First-principles data

crystal & symmetry & functional & remark & magnetic moment per formula unit [μB] \\
\hline
Al₄Ni₃Mn & P4/mmm, No. 123 & r²SCAN & other calculations of this phase find no net moment & 2.51 \\
MnY₂Se₃S & R3̄m, No. 166 & GGA-PBEsol & another spin order may be lower & 5.00 \\
Cr₄CdCoO₈ & F4̄3m, No. 216 & LDA+U & not the ground state & 15.00 \\
Ca5Ga6O14 & Cc & r²SCAN & - & 0.00 \\
bismuth selenobromide & Pnma, No. 62 & HSE06+D3 & - & 0.00 \\
AgZn2AlSe4 & I-4 & HSE06+D3 & - & 0.00 \\
BaFe₂P₄O₁₄ & P1̄, No. 2 & r2SCAN+U & - & 0.00 \\
NaBePdBr5 & Pm & r2SCAN+rVV10 & - & 0.00 \\
Al₂CoDy & Cmcm, No. 63 & PBEsol+SOC & another spin order may be lower & 4.81 \\
rhombohedral bismuth ferrite & - & LDA+U & not the ground state & 5.0 \\
Cs2MnF6 & Fm-3m & GGA-PBE & - & 3.00 \\
SnZnAsP & I2₁2₁2₁, No. 24 & r2SCAN+rVV10 & - & 0.00 \\
B2 FeV & - & LDA & - & 0.69 \\
Cs₃SbF₆ & P2₁, No. 4 & r²SCAN & - & 0.00 \\
Y3MoO6 & R-3 & HSE & other calculations of this phase find no net moment & 3.0 \\
Co₃NiLiO₈ & R3̄m, No. 166 & r²SCAN & the magnetic order is undecided & 0.00 \\
Sn₂TiIn₃O₆ & C2/m, No. 12 & GGA-PBEsol & another spin order may be lower & 0.90 \\
Sc₄As₃Se & R3̄m, No. 166 & r²SCAN & - & 0.00 \\
Bi₃Te & Pmmm, No. 47 & LDA & - & 0.00 \\
AlW₆Ge & Pmma, No. 51 & r²SCAN & - & 0.00 \\
GaLiNa₂ & Fm3̄m, No. 225 & r²SCAN & - & 0.00 \\
CaCo4Sn2Sb10 & P1 & r2SCAN+rVV10 & - & 0.00 \\
Ta₅Sr₂O₉ & P4/mmm, No. 123 & r²SCAN & - & 0.00 \\
BaSrSn & Pnma & r²SCAN & - & 0.00 \\
δ-TiH2 & Fm-3m & r2SCAN0 & - & 0.31 \\
cubic strontium nickel molybdate & - & GGA-PBE & other calculations of this phase find no net moment & 2.0 \\
LuN & Fm-3m & r2SCAN+rVV10 & - & 0.00 \\
MnNiF4 & P4/nbm & GGA-PBEsol & another spin order may be lower & 3.0 \\
Ga2V4O9 & C2/c & r2SCAN+U & - & 0.00 \\
MgCuAcS₃ & P2₁/m, No. 11 & HSEsol & - & 0.00 \\
Co2PdNi & Pmmm & r²SCAN & another spin order may be lower & 4.92 \\
NpPd2Ge2 & I4/mmm & r²SCAN & - & 0.00 \\